[PBEsol] rutile GeO2 (#136): unit cell volume (Z = 2) = 56.55 Å³
[r²SCAN+D3(BJ)] BaAs2Cl8 (C2/m): volume of the conventional unit cell = 602.9 Å³, number of formula units Z = 2, volume per atom = 27.40 Å³
[r2SCAN] NaPrP2S6 (#14): cell volume V = 914.4 Å³, number of atoms in the cell = 40, volume per atom = 22.86 Å³
[r2SCAN] NiAs-type MnSb (P63/mmc): volume of the conventional unit cell = 86.44 Å³, number of atoms in the cell = 4
[AM05] Sr2Si5N8 (#31): unit cell volume (30 atoms) = 365.1 Å³
[r²SCAN+rVV10] BaUO4 (Pbcm): unit cell volume = 384.0 Å³, number of formula units Z = 4
[PBE+U] Ba2Sr2Mn3O10 (I4/mmm): volume of the unit cell (Z = 2) = 446.8 Å³
[r²SCAN+SOC] Cd2YPt (#63): conventional cell volume (Z = 4) = 346.8 Å³